r2SCAN predicts that Al<sub>2</sub>Ag<sub>5</sub>Ca (space group Immm, No. 71) has an energy above hull of 99 meV/atom, a cohesive energy of 3.06 eV/atom, a states at Fermi level of 0.38 per eV per atom, an unenhanced Sommerfeld coefficient of 7.28 mJ/(mol K²) and a density of 6.70 g/cm³.

r2SCAN gives Al<sub>8</sub>Hf (space group I4/mmm, No. 139) an energy above hull of 102 meV/atom, a cohesive energy of 3.99 eV/atom, a states at Fermi level of 0.48 per eV per atom, an unenhanced Sommerfeld coefficient of 10.17 mJ/(mol K²), a density of 4.39 g/cm³ and a formation energy with spin-orbit coupling of -0.093 eV/atom.

r2SCAN predicts that Ca<sub>2</sub>PF (space group Pmmn, No. 59) has a vibrational entropy (50 K) of 5.6 J/(mol K), a vibrational entropy (100 K) of 27.6 J/(mol K), a vibrational entropy (200 K) of 74.8 J/(mol K), a vibrational entropy (298 K) of 109.2 J/(mol K), a vibrational entropy (600 K) of 175.6 J/(mol K) and a vibrational entropy (1000 K) of 226.0 J/(mol K).

r2SCAN predicts that Ti<sub>20</sub>Si<sub>12</sub>C (space group P2/m, No. 10) has an energy above hull of 1 meV/atom, a cohesive energy of 5.60 eV/atom, a states at Fermi level of 0.54 per eV per atom, an unenhanced Sommerfeld coefficient of 41.6 mJ/(mol K²) and a density of 4.42 g/cm³.

r2SCAN predicts that Yb (ytterbium) (space group Im-3m, No. 229) has an energy above hull of 0.0 meV/atom, a cohesive energy of 2.05 eV/atom, a states at Fermi level of 0.96 per eV per atom, an unenhanced Sommerfeld coefficient of 2.25 mJ/(mol K²), a density of 8.52 g/cm³ and a formation energy with spin-orbit coupling of -0.033 eV/atom. Experiment gives Yb (Fm-3m) a cohesive energy of 152.1 kJ/mol, or 1.576 eV per atom and a Sommerfeld coefficient of 2.92 mJ/(mol K²) (low-temperature specific heat). Experiment gives Yb (fcc, Fm-3m) a density of 6.97 g/cm³ (298 K).

r2SCAN gives Cr<sub>2</sub>W<sub>6</sub>V<sub>3</sub> (space group C2/m, No. 12) an energy above hull of 74 meV/atom, a cohesive energy of 6.26 eV/atom, a states at Fermi level of 0.43 per eV per atom, an unenhanced Sommerfeld coefficient of 11.1 mJ/(mol K²), a density of 14.02 g/cm³ and a formation energy with spin-orbit coupling of 0.008 eV/atom.

r2SCAN predicts that Al<sub>3</sub>Pt<sub>2</sub>Ca (space group C2/m, No. 12) has an energy above hull of 65 meV/atom, a cohesive energy of 5.01 eV/atom, a states at Fermi level of 0.40 per eV per atom, an unenhanced Sommerfeld coefficient of 5.64 mJ/(mol K²), a density of 7.40 g/cm³ and a formation energy with spin-orbit coupling of -0.961 eV/atom.

r2SCAN+rVV10 gives La<sub>6</sub>Sb<sub>3</sub>AsSe<sub>2</sub> (space group C2/m, No. 12) an energy above hull of 16 meV/atom, a cohesive energy of 5.35 eV/atom, a states at Fermi level of 0.35 per eV per atom, an unenhanced Sommerfeld coefficient of 10.0 mJ/(mol K²), a density of 6.27 g/cm³ and a formation energy with spin-orbit coupling of -1.839 eV/atom.

r2SCAN gives AgTaSc (space group P4/nmm, No. 129) an energy above hull of 94 meV/atom, a cohesive energy of 5.04 eV/atom, a states at Fermi level of 0.59 per eV per atom, an unenhanced Sommerfeld coefficient of 4.20 mJ/(mol K²), a density of 9.56 g/cm³ and a formation energy with spin-orbit coupling of -0.088 eV/atom.

r2SCAN+rVV10 gives La<sub>3</sub>Sb<sub>2</sub>Se (space group P-3m1, No. 164) an energy above hull of 6 meV/atom, a cohesive energy of 5.27 eV/atom, a states at Fermi level of 0.34 per eV per atom, an unenhanced Sommerfeld coefficient of 4.80 mJ/(mol K²), a density of 6.29 g/cm³ and a formation energy with spin-orbit coupling of -1.780 eV/atom.

r2SCAN+rVV10 predicts that K2PaPuSe4 (space group P2/m) has an energy above hull of 16 meV/atom, a cohesive energy of 4.61 eV/atom, a states at Fermi level of 0.61 per eV per atom, an unenhanced Sommerfeld coefficient of 11.44 mJ/(mol K²), a density of 6.05 g/cm³ and a formation energy with spin-orbit coupling of -1.692 eV/atom.

r2SCAN predicts that Al<sub>2</sub>Pd<sub>5</sub>Y (space group I4/mmm, No. 139) has an energy above hull of 0.0 meV/atom, a cohesive energy of 4.93 eV/atom, a states at Fermi level of 0.24 per eV per atom, an unenhanced Sommerfeld coefficient of 4.48 mJ/(mol K²) and a density of 8.92 g/cm³.

r2SCAN predicts that Al<sub>2</sub>Ga<sub>2</sub>InP<sub>5</sub> (space group Imm2, No. 44) has a lowest optical phonon at the zone centre (negative if imaginary) of 68.14 cm⁻¹, a mean linear thermal expansion coefficient at 300 K of 3.927 10⁻⁶/K, a mean Grüneisen parameter at 300 K of 0.600, a heat capacity at constant pressure at 300 K of 214.2 J/(mol K) and an entropy at 298.15 K of 248.8 J/(mol K).

r2SCAN+rVV10 gives fluorite-type strontium dichloride (SrCl2) (space group Fm-3m, No. 225) an isochoric heat capacity (50 K) of 26.4 J/(mol K), an isochoric heat capacity (100 K) of 53.4 J/(mol K), an isochoric heat capacity (200 K) of 68.4 J/(mol K), an isochoric heat capacity (298 K) of 71.7 J/(mol K), an isochoric heat capacity (600 K) of 74.1 J/(mol K) and an isochoric heat capacity (1000 K) of 74.4 J/(mol K). In the lab, it shows a heat capacity of 76 J/(mol K) (298 K).

PBEsol+DMFT gives A15 AlMo<sub>3</sub> (space group Pm-3n, No. 223) an electronic heat capacity coefficient γ of 4.432 mJ/(mol K²).

r2SCAN gives PdHfSi (space group P-62m, No. 189) an energy above hull of 50 meV/atom, a cohesive energy of 5.97 eV/atom, a states at Fermi level of 0.36 per eV per atom, an unenhanced Sommerfeld coefficient of 2.55 mJ/(mol K²), a density of 10.76 g/cm³ and a formation energy with spin-orbit coupling of -0.928 eV/atom.

r2SCAN predicts that Y2Pd3Au4 (space group C2/m) has an energy above hull of 42 meV/atom, a cohesive energy of 4.53 eV/atom, a states at Fermi level of 0.38 per eV per atom, an unenhanced Sommerfeld coefficient of 8.01 mJ/(mol K²), a density of 12.9 g/cm³ and a formation energy with spin-orbit coupling of -0.731 eV/atom.

PBEsol+DMFT gives PdB (space group Cmcm, No. 63) an electronic heat capacity coefficient γ of 1.654 mJ/(mol K²).

PBEsol+DMFT predicts that Rh<sub>2</sub>Ta (space group Immm, No. 71) has an electronic heat capacity coefficient γ of 7.530 mJ/(mol K²).

r2SCAN+rVV10 predicts that MgRu2O8 (space group P1) has a vibrational entropy (50 K) of 44 J/(mol K), a vibrational entropy (100 K) of 99 J/(mol K), a vibrational entropy (200 K) of 196 J/(mol K), a vibrational entropy (298 K) of 271 J/(mol K), a vibrational entropy (600 K) of 430 J/(mol K) and a vibrational entropy (1000 K) of 561 J/(mol K).

r2SCAN predicts that Ga<sub>4</sub>Co<sub>2</sub>Zr<sub>3</sub> (space group C2/m, No. 12) has an energy above hull of 35 meV/atom, a cohesive energy of 4.75 eV/atom, a states at Fermi level of 0.44 per eV per atom, an unenhanced Sommerfeld coefficient of 9.36 mJ/(mol K²) and a density of 7.38 g/cm³.

PET-OMAD-S (machine-learned potential) predicts that Al<sub>4</sub>PAs<sub>3</sub> (space group P-4m2, No. 115) has a lowest optical phonon at the zone centre (negative if imaginary) of 78.03 cm⁻¹, a mean linear thermal expansion coefficient at 300 K of 3.646 10⁻⁶/K, a mean Grüneisen parameter at 300 K of 0.477, a heat capacity at constant pressure at 300 K of 174.88 J/(mol K) and an entropy at 298.15 K of 212.56 J/(mol K).

r2SCAN+rVV10 predicts that Cd<sub>2</sub>TeS (space group P-4m2, No. 115) has a vibrational entropy (50 K) of 34.8 J/(mol K), a vibrational entropy (100 K) of 74.8 J/(mol K), a vibrational entropy (200 K) of 132.0 J/(mol K), a vibrational entropy (298 K) of 168.8 J/(mol K), a vibrational entropy (600 K) of 237.2 J/(mol K) and a vibrational entropy (1000 K) of 287.6 J/(mol K).

r2SCAN predicts that GeSi<sub>5</sub>C<sub>6</sub> (space group C222, No. 21) has a lowest optical phonon at the zone centre (negative if imaginary) of 255.6 cm⁻¹, a mean linear thermal expansion coefficient at 300 K of 2.506 10⁻⁶/K, a mean Grüneisen parameter at 300 K of 0.767, a heat capacity at constant pressure at 300 K of 166.0 J/(mol K) and an entropy at 298.15 K of 107.46 J/(mol K).